1. Sb2OSe2 in C2/m: r2SCAN+rVV10 vibrational contribution to the entropy at 50 K 32.0 J/(mol K), vibrational contribution to the entropy at 100 K 76.5 J/(mol K), vibrational contribution to the entropy at 200 K 142.0 J/(mol K), vibrational contribution to the entropy at 298 K 186.0 J/(mol K), vibrational contribution to the entropy at 600 K 268.5 J/(mol K), vibrational contribution to the entropy at 1000 K 331.5 J/(mol K)
2. TiCuSn in P63mc: r²SCAN vibrational contribution to the entropy at 50 K 10.5 J/(mol K), vibrational contribution to the entropy at 100 K 35.1 J/(mol K), vibrational contribution to the entropy at 200 K 75.6 J/(mol K), vibrational contribution to the entropy at 298 K 102.9 J/(mol K), vibrational contribution to the entropy at 600 K 153.9 J/(mol K), vibrational contribution to the entropy at 1000 K 191.7 J/(mol K)